Calculated properties

Crystal	Symmetry	Method	Result
B2 TaRu	Pm-3m	vdW-DF-cx	conventional cell volume (Z = 1) 31.11 Å³
Nb4MoAl	P4/mmm	DFT-HSE06	conventional cell volume 101.8 Å³; number of formula units Z 1